Computed values

r²SCAN+rVV10 predicts that Cr₃Te₆Tl₂ (C2/m, No. 12) has an E_above_hull of 9 meV/atom, an atomisation energy per atom of 3.23 eV per atom, a D(EF) of 0.28 per eV per atom, a Sommerfeld constant without mass enhancement of 7.3 mJ/(mol K²), a crystallographic density Dx of 6.84 g/cm^3 and a heat of formation with spin-orbit effects included of -0.390 eV per atom.

r²SCAN gives Bi₂O₇Y₂ (Fd3̄m, No. 227) an E_above_hull of 146 meV/atom, an atomisation energy per atom of 5.22 eV per atom, a D(EF) of 0.55 per eV per atom, a Sommerfeld constant without mass enhancement of 14.3 mJ/(mol K²), a crystallographic density Dx of 7.42 g/cm^3 and a heat of formation with spin-orbit effects included of -2.163 eV per atom.

r²SCAN predicts that SrNiSi3 (I4mm) has an E_above_hull of 15 meV/atom, an atomisation energy per atom of 4.54 eV per atom, a D(EF) of 0.31 per eV per atom, a Sommerfeld constant without mass enhancement of 3.60 mJ/(mol K²) and a crystallographic density Dx of 4.50 g/cm^3.

r²SCAN predicts that CuLa₆Sn₂ (P6̄2m, No. 189) has an E_above_hull of 10 meV/atom, an atomisation energy per atom of 4.30 eV per atom, a D(EF) of 0.75 per eV per atom, a Sommerfeld constant without mass enhancement of 16.02 mJ/(mol K²), a crystallographic density Dx of 6.60 g/cm^3 and a heat of formation with spin-orbit effects included of -0.523 eV per atom.

r²SCAN gives Re4Si7 (Cm) an E_above_hull of 0.0 meV/atom, an atomisation energy per atom of 6.13 eV per atom, a D(EF) of 0.017 per eV per atom, a Sommerfeld constant without mass enhancement of 0.4 mJ/(mol K²), a crystallographic density Dx of 10.39 g/cm^3 and a heat of formation with spin-orbit effects included of -0.386 eV per atom.

r²SCAN gives Ga₃Mg₈Sn₂ (Cmmm, No. 65) an E_above_hull of 68 meV/atom, an atomisation energy per atom of 2.35 eV per atom, a D(EF) of 0.26 per eV per atom, a Sommerfeld constant without mass enhancement of 7.8 mJ/(mol K²), a crystallographic density Dx of 3.57 g/cm^3 and a heat of formation with spin-orbit effects included of -0.143 eV per atom.

r²SCAN gives Sc2RhAg (P4/mmm) an E_above_hull of 58 meV/atom, an atomisation energy per atom of 4.70 eV per atom, a D(EF) of 0.59 per eV per atom, a Sommerfeld constant without mass enhancement of 5.52 mJ/(mol K²) and a crystallographic density Dx of 6.90 g/cm^3.

r²SCAN gives Mg2Au4ZnIn (R-3m) an E_above_hull of 24 meV/atom, an atomisation energy per atom of 3.04 eV per atom, a D(EF) of 0.27 per eV per atom, a Sommerfeld constant without mass enhancement of 5.04 mJ/(mol K²), a crystallographic density Dx of 12.02 g/cm^3 and a heat of formation with spin-orbit effects included of -0.419 eV per atom.

r²SCAN predicts that Pd7InGa2 (I4/mmm) has an E_above_hull of 58 meV/atom, an atomisation energy per atom of 4.21 eV per atom, a D(EF) of 0.22 per eV per atom, a Sommerfeld constant without mass enhancement of 5.1 mJ/(mol K²) and a crystallographic density Dx of 10.26 g/cm^3.

r²SCAN predicts that Cu2In (Fd-3m) has an E_above_hull of 3 meV/atom, an atomisation energy per atom of 3.43 eV per atom, a D(EF) of 0.22 per eV per atom, a Sommerfeld constant without mass enhancement of 1.56 mJ/(mol K²) and a crystallographic density Dx of 9.17 g/cm^3.

r²SCAN predicts that Al₂LaMg₄ (Cmmm, No. 65) has an E_above_hull of 24 meV/atom, an atomisation energy per atom of 2.77 eV per atom, a D(EF) of 0.43 per eV per atom, a Sommerfeld constant without mass enhancement of 7.07 mJ/(mol K²) and a crystallographic density Dx of 2.90 g/cm^3.

r²SCAN predicts that BaO₆Rh₂ (P3̄1m, No. 162) has an E_above_hull of 38 meV/atom, an atomisation energy per atom of 4.65 eV per atom, a D(EF) of 0.14 per eV per atom, a Sommerfeld constant without mass enhancement of 3.06 mJ/(mol K²) and a crystallographic density Dx of 5.50 g/cm^3.

r²SCAN gives Fe₅Si₄W (P4/mmm, No. 123) an E_above_hull of 79 meV/atom, an atomisation energy per atom of 5.18 eV per atom, a D(EF) of 0.23 per eV per atom, a Sommerfeld constant without mass enhancement of 5.3 mJ/(mol K²), a crystallographic density Dx of 8.89 g/cm^3 and a heat of formation with spin-orbit effects included of -0.178 eV per atom.

r²SCAN gives AuGe₃Ir₄La₂ (P4̄m2, No. 115) an E_above_hull of 81 meV/atom, an atomisation energy per atom of 5.87 eV per atom, a D(EF) of 0.48 per eV per atom, a Sommerfeld constant without mass enhancement of 11.4 mJ/(mol K²), a crystallographic density Dx of 12.68 g/cm^3 and a heat of formation with spin-orbit effects included of -0.713 eV per atom.

r²SCAN gives Fe₄Rh₅ (I4/mmm, No. 139) an E_above_hull of 142 meV/atom, an atomisation energy per atom of 5.16 eV per atom, a D(EF) of 0.81 per eV per atom, a Sommerfeld constant without mass enhancement of 17.10 mJ/(mol K²) and a crystallographic density Dx of 10.19 g/cm^3.

r²SCAN predicts that Ge₂HfZn₂ (Cmcm, No. 63) has an E_above_hull of 27 meV/atom, an atomisation energy per atom of 3.67 eV per atom, a D(EF) of 0.26 per eV per atom, a Sommerfeld constant without mass enhancement of 3.10 mJ/(mol K²), a crystallographic density Dx of 9.25 g/cm^3 and a heat of formation with spin-orbit effects included of -0.260 eV per atom.

r²SCAN gives IrMg₂O₆Rh (R3, No. 146) an E_above_hull of 90 meV/atom, an atomisation energy per atom of 4.99 eV per atom, a D(EF) of 0.29 per eV per atom, a Sommerfeld constant without mass enhancement of 6.7 mJ/(mol K²), a crystallographic density Dx of 7.06 g/cm^3 and a heat of formation with spin-orbit effects included of -1.705 eV per atom.

r²SCAN predicts that Ca₂In₉Ir₃ (Cmcm, No. 63) has an E_above_hull of 6 meV/atom, an atomisation energy per atom of 3.80 eV per atom, a D(EF) of 0.39 per eV per atom, a Sommerfeld constant without mass enhancement of 13.0 mJ/(mol K²), a crystallographic density Dx of 9.38 g/cm^3 and a heat of formation with spin-orbit effects included of -0.430 eV per atom.

r²SCAN gives MgSc₅ (Cm, No. 8) an E_above_hull of 29 meV/atom, an atomisation energy per atom of 3.63 eV per atom, a D(EF) of 0.96 per eV per atom, a Sommerfeld constant without mass enhancement of 13.56 mJ/(mol K²) and a crystallographic density Dx of 2.81 g/cm^3.

r²SCAN predicts that C₂GeMg₃Ni₉ (P3̄m1, No. 164) has an E_above_hull of 81 meV/atom, an atomisation energy per atom of 4.54 eV per atom, a D(EF) of 0.27 per eV per atom, a Sommerfeld constant without mass enhancement of 9.6 mJ/(mol K²) and a crystallographic density Dx of 6.33 g/cm^3.

r²SCAN gives Co₄RhS₈ (C2/m, No. 12) an E_above_hull of 70 meV/atom, an atomisation energy per atom of 4.15 eV per atom, a D(EF) of 0.63 per eV per atom, a Sommerfeld constant without mass enhancement of 19.2 mJ/(mol K²) and a crystallographic density Dx of 4.93 g/cm^3.

r²SCAN predicts that AgAu₂Zn₄ (P2₁/m, No. 11) has an E_above_hull of 72 meV/atom, an atomisation energy per atom of 2.33 eV per atom, a D(EF) of 0.22 per eV per atom, a Sommerfeld constant without mass enhancement of 3.57 mJ/(mol K²), a crystallographic density Dx of 11.4 g/cm^3 and a heat of formation with spin-orbit effects included of -0.109 eV per atom.

r²SCAN predicts that As₂CuNp (P4/nmm, No. 129) has an E_above_hull of 11 meV/atom, an atomisation energy per atom of 4.30 eV per atom, a D(EF) of 0.33 per eV per atom, a Sommerfeld constant without mass enhancement of 3.12 mJ/(mol K²), a crystallographic density Dx of 9.69 g/cm^3 and a heat of formation with spin-orbit effects included of -0.766 eV per atom.

r²SCAN gives Co₃Si (P6₃/mmc, No. 194) an E_above_hull of 96 meV/atom, an atomisation energy per atom of 4.86 eV per atom, a D(EF) of 0.57 per eV per atom, a Sommerfeld constant without mass enhancement of 5.36 mJ/(mol K²) and a crystallographic density Dx of 8.03 g/cm^3.

r²SCAN+rVV10 predicts that SeTl₂ (P3̄m1, No. 164) has an E_above_hull of 15 meV/atom, an atomisation energy per atom of 2.88 eV per atom, a D(EF) of 0.03 per eV per atom, a Sommerfeld constant without mass enhancement of 0.24 mJ/(mol K²), a crystallographic density Dx of 8.57 g/cm^3 and a heat of formation with spin-orbit effects included of -0.348 eV per atom. Experiment gives SeTl2 (phase not stated) a cohesive energy of 2.37 eV per atom (heats of formation) and a density of 9.05 g/cm³ (298 K). Experiment gives SeTl2 (tetragonal, P4/n) a formation enthalpy of -93.3 kJ/mol (298 K).

r²SCAN predicts that Al₂Ga₂Sr (I4/mmm, No. 139) has an E_above_hull of 0.0 meV/atom, an atomisation energy per atom of 3.37 eV per atom, a D(EF) of 0.27 per eV per atom, a Sommerfeld constant without mass enhancement of 3.20 mJ/(mol K²) and a crystallographic density Dx of 4.46 g/cm^3.

r²SCAN predicts that Ba₃Ge₄Rh₄ (I4̄3m, No. 217) has an E_above_hull of 98 meV/atom, an atomisation energy per atom of 4.64 eV per atom, a D(EF) of 0.47 per eV per atom, a Sommerfeld constant without mass enhancement of 12.3 mJ/(mol K²) and a crystallographic density Dx of 7.57 g/cm^3.

r²SCAN+rVV10 gives As₂Bi₃La₆Sb (C2/m, No. 12) an E_above_hull of 23 meV/atom, an atomisation energy per atom of 4.99 eV per atom, a D(EF) of 0.08 per eV per atom, a Sommerfeld constant without mass enhancement of 2.2 mJ/(mol K²), a crystallographic density Dx of 7.12 g/cm^3 and a heat of formation with spin-orbit effects included of -1.494 eV per atom.

r²SCAN gives Fe2NiPdN (P4/mmm) an E_above_hull of 0.0 meV/atom, an atomisation energy per atom of 4.73 eV per atom, a D(EF) of 0.63 per eV per atom, a Sommerfeld constant without mass enhancement of 7.40 mJ/(mol K²) and a crystallographic density Dx of 8.60 g/cm^3.

r²SCAN+rVV10 gives Eu₂I₃SbSr (P4/mmm, No. 123) an E_above_hull of 18 meV/atom, an atomisation energy per atom of 3.68 eV per atom, a D(EF) of 0.013 per eV per atom, a Sommerfeld constant without mass enhancement of 0.21 mJ/(mol K²), a crystallographic density Dx of 5.27 g/cm^3 and a heat of formation with spin-orbit effects included of -1.678 eV per atom.

r²SCAN predicts that HfInPt₆ (P4/mmm, No. 123) has an E_above_hull of 0.0 meV/atom, an atomisation energy per atom of 6.19 eV per atom, a D(EF) of 0.51 per eV per atom, a Sommerfeld constant without mass enhancement of 9.60 mJ/(mol K²), a crystallographic density Dx of 18.84 g/cm^3 and a heat of formation with spin-orbit effects included of -0.799 eV per atom.

r²SCAN gives InScZr₂ (P4/mmm, No. 123) an E_above_hull of 40 meV/atom, an atomisation energy per atom of 4.74 eV per atom, a D(EF) of 0.89 per eV per atom, a Sommerfeld constant without mass enhancement of 8.36 mJ/(mol K²) and a crystallographic density Dx of 6.33 g/cm^3.